DFT results

Compound  Symmetry  Functional  Volume of the unit cell (Z = 2) [Å³]  Volume per atom [Å³]
PdSr2H4  I4/mmm, No. 139  LAK  219.7  15.69